V3CAs [Cmcm]
functional: DFT-r2SCAN
remark: has imaginary modes
most imaginary phonon frequency: -61 cm-1
highest phonon frequency: 762 cm-1

CuInS₂SeZr [Cmcm, orthorhombic]
functional: DFT-r2SCAN
remark: has imaginary modes
most imaginary phonon frequency: -18 cm-1
highest phonon frequency: 317 cm-1
highest longitudinal phonon frequency at gamma: 317 cm-1

F₆NaSb [Fm3̄m, cubic]
functional: DFT-r2SCAN
remark: has imaginary modes
most imaginary phonon frequency: -31 cm-1
highest phonon frequency: 698 cm-1
highest longitudinal phonon frequency at gamma: 698 cm-1

yttrium fluoride YF₃ [P6₃cm, hexagonal]
functional: DFT-r2SCAN
remark: has imaginary modes
most imaginary phonon frequency: -51 cm-1
highest phonon frequency: 505 cm-1
highest longitudinal phonon frequency at gamma: 505 cm-1

CaO₆SeV [P3̄1c, trigonal]
functional: DFT-r2SCAN
remark: has imaginary modes
most imaginary phonon frequency: -49 cm-1
highest phonon frequency: 757 cm-1

MgNiCo3O8 [R-3m]
functional: r2SCAN+U
remark: has imaginary modes
most imaginary phonon frequency: -113 cm-1
highest phonon frequency: 673 cm-1
highest longitudinal phonon frequency at gamma: 667 cm-1

barium zinc tin fluoride BaZnSn₂F₈ [P1̄, triclinic]
functional: r2SCAN+rVV10
remark: has imaginary modes
most imaginary phonon frequency: -37 cm-1
highest phonon frequency: 476 cm-1
highest longitudinal phonon frequency at gamma: 476 cm-1

F₆GeKNa [Pnma, orthorhombic]
functional: DFT-r2SCAN
remark: has imaginary modes
most imaginary phonon frequency: -59 cm-1
highest phonon frequency: 663 cm-1
highest longitudinal phonon frequency at gamma: 663 cm-1

Bi₂OS₂ [Ibam, orthorhombic]
functional: r2SCAN+rVV10
remark: has imaginary modes
most imaginary phonon frequency: -67 cm-1
highest phonon frequency: 481 cm-1
highest longitudinal phonon frequency at gamma: 480 cm-1

nickel vanadium oxide NiVO₄ [Cm, monoclinic]
functional: r2SCAN+U
remark: has imaginary modes
most imaginary phonon frequency: -37 cm-1
highest phonon frequency: 842 cm-1
highest longitudinal phonon frequency at gamma: 841 cm-1